{"compound": "Ac1 O6 Os1 Ra2", "space_group": "Fm3̄m", "system": "189Os Mössbauer spectroscopy", "method": "DFT (r2SCAN)", "Os isomer shift relative to a ¹⁸⁹Ir source [mm/s]": -0.20}
{"compound": "Se1 Te3 Y4", "space_group": "Cmmm", "method": "hybrid DFT (HSE06)", "computed electronic band gap [eV]": 0.00}
{"compound": "Am1 I2", "space_group": "P2₁/c", "method": "r2SCAN+rVV10", "rigidity modulus [GPa]": 10.9, "E [GPa]": 27.8, "transverse contraction ratio": 0.27, "mass density [g cm⁻³]": 7.06, "B [GPa]": 18.9, "A_U": 1.6, "experiment": "density 6.6 g/cm³ (EuI2 type)"}
{"compound": "Al1 Cu3 Y2 Zn4", "space_group": "P4̄m2", "method": "DFT (r2SCAN)", "Al 3p orbital occupancy per atom": 3.1, "aluminum 3p band centre (filled states only, Fermi level at zero) [eV]": -2.90}